First-principles data

Formula & Space group & Theory & Result \\
\hline
EuLuCuS$_3$ & Cmcm & r2SCAN & formation energy -1.90 eV per atom \\
SmZnPO & R$\bar{3}$m & r2SCAN & volume 17.2 Å³ per atom \\
Ra$_2$ZnN$_2$ & I4/mmm & r2SCAN+rVV10 & density 7.55 g/cm³; energy above competing phases -56 meV/atom; cohesive energy 3.42 eV/atom \\
CaAg4Sb2 & R-3m & r2SCAN & density 7.60 g/cm³; energy above competing phases 22 meV/atom; cohesive energy 2.99 eV/atom; states at Fermi level 0.14 per eV per atom \\